Calculations on WC (tungsten monocarbide) (P63mc) with SevenNet-l3i5 (machine-learned potential) yield a unit-cell volume of 100.7 Å³ and a number of atoms in the cell of 8.
Calculations on T2-MgAl2C2 with r2SCANh yield a unit cell volume of 56.65 Å³ and a number of atoms in the cell of 5.
Calculations on TlSn2Sb (P4/mmm) with r2SCAN+rVV10 yield a unit cell volume of 114.5 Å³ and a number of atoms in the cell of 4.
Calculations on MgHgZn2Se4 (I-4) with r2SCAN+rVV10 yield a conventional cell volume of 397.0 Å³ and a number of formula units Z of 2.
Calculations on HfZr4Se10 (P-3m1) with r2SCAN+rVV10 yield a conventional cell volume of 383.2 Å³, a number of formula units Z of 1 and a volume per atom of 25.54 Å³.
With PBEsol+SOC, we obtain for ZrAu2Ga (Fm-3m) a cell volume V of 282.9 Å³ and a number of atoms in the cell of 16.
With PET-MAD-S 1.6+D3(BJ) (machine-learned potential), we obtain for C10F8 (P21/c) a cell volume V (36 atoms) of 433.5 Å³ and a volume per atom of 12.04 Å³.
Calculations on AlW3Mo4 (P2) with DFT (r2SCAN) yield a volume of the unit cell of 125.3 Å³, a number of formula units Z of 1 and a volume per atom of 15.66 Å³.